{"compound": "Cu2CrSe4", "space_group": "I-42m, no. 121", "method": "r²SCAN+rVV10", "unit cell volume [Å³]": 305.2, "number of atoms in the cell": 14}
{"compound": "α-SnSe", "method": "optB86b-vdW", "unit cell volume (8 atoms) [Å³]": 215.8, "volume per atom [Å³]": 26.97}
{"compound": "K2PtF4", "space_group": "Fmmm, no. 69", "method": "DFT (LDA)", "remark": "doubtful: it relaxed to a cell whose proportions differ from the given one's by over 8%", "unit cell volume (28 atoms) [Å³]": 466.8}
{"compound": "ordered Ba0.25Ca0.75Te", "space_group": "P4/mmm, no. 123", "method": "rev-vdW-DF2", "unit cell volume [Å³]": 282.2, "number of atoms in the cell": 8, "volume per atom [Å³]": 35.28}
{"compound": "Al2B3P4Sb", "space_group": "R3m, no. 160", "method": "DFT-HSE06", "unit cell volume (hexagonal axes, 30 atoms) [Å³]": 489.2, "volume per atom [Å³]": 16.31}
{"compound": "rocksalt PbSe", "method": "r²SCANh", "unit cell volume (8 atoms) [Å³]": 235.0}
{"compound": "Sb3Te2S2", "space_group": "C2/m, no. 12", "method": "r²SCAN+rVV10", "unit cell volume [Å³]": 414.1, "number of atoms in the cell": 14, "volume per atom [Å³]": 29.58}
{"compound": "SrCuSn", "space_group": "P63/mmc", "method": "r²SCAN+SOC", "unit cell volume [Å³]": 163.3, "number of atoms in the cell": 6}
{"compound": "Sr3La2Pb3", "space_group": "P63/mcm, no. 193", "method": "DFT-r2SCAN", "unit cell volume [Å³]": 609.9, "number of formula units Z": 2}
{"compound": "SbBiSe2Te", "space_group": "R3m", "method": "DFT (LDA)", "unit cell volume (hexagonal axes, 15 atoms) [Å³]": 416.5, "volume per atom [Å³]": 27.77}
{"compound": "Ba2YCu3O7", "space_group": "Pmmm, no. 47", "method": "DFT-PBEsol", "unit cell volume [Å³]": 168.0, "number of atoms in the cell": 13, "volume per atom [Å³]": 12.92}
{"compound": "ScMnBi2", "space_group": "P-6m2", "method": "DFT-r2SCAN", "unit cell volume [Å³]": 207.2, "number of atoms in the cell": 8}
{"compound": "BaCu2O2", "space_group": "Cmcm", "method": "DFT-r2SCAN", "unit cell volume (Z = 8) [Å³]": 666.4}
{"compound": "C3H6Se", "space_group": "P21/c, no. 14", "method": "r²SCAN+D3(BJ)", "unit cell volume (Z = 4) [Å³]": 383.4, "volume per atom [Å³]": 9.584}
{"compound": "TiTeO4", "space_group": "C2/c", "method": "r²SCAN+D4", "unit cell volume (Z = 4) [Å³]": 287.3, "volume per atom [Å³]": 11.97}
{"compound": "Mn3Ir", "space_group": "Pm-3m, no. 221", "method": "DFT (LDA)", "remark": "doubtful", "unit cell volume [Å³]": 44.45, "number of formula units Z": 1, "volume per atom [Å³]": 11.11}